First-principles data

β-V$_{2}$Pb$_{3}$O$_{8}$ by HSE06 → total magnetization per formula unit 0.00 μB
MnFe2Co (space group Pmmm) by PBE (remark: another spin order may be lower) → total magnetization per formula unit 8.07 μB